First-principles data

ordered MgTe$_{0.25}$Se$_{0.75}$ (Cm) by vdW-DF-C09 (remark: doubtful: it includes the strain energy of another functional's geometry) → energy of mixing from MgTe and MgSe in the P63mc structure 16.36 meV/atom